Calculated properties

Hf-In compound Hf$_2$In (P6$_3$/mmc, #194); r2SCAN; unit cell volume: 129.4 Å³; number of formula units Z: 2
La-Pt-Zn compound LaPtZn$_2$ (R3m, #160); r2SCAN; unit cell volume (hexagonal axes, 12 atoms): 254.5 Å³
Mg-Pt-Cd compound Mg$_2$PtCd (Fm-3m, #225); r2SCAN; unit cell volume: 279.5 Å³; number of formula units Z: 4
francium platinum hydride (FrPtH$_2$) (Cmcm, #63); HSEsol; unit cell volume (Z = 4): 364.2 Å³; volume per atom: 22.76 Å³
BaNb2O6 (P63/m); r2SCAN; unit cell volume (18 atoms): 281.9 Å³
Ti4GaO2S (P-6m2); r2SCAN; unit cell volume: 99.20 Å³; number of formula units Z: 1
Mn-Fe-Pt compound Mn$_3$FePt$_4$ (P4/mmm, #123); PET-OMat-S (machine-learned potential) (remark: not the ground state); unit cell volume (Z = 1): 117.5 Å³
zinc-blende CuF; LAK; unit cell volume: 114.2 Å³; number of formula units Z: 4; volume per atom: 14.28 Å³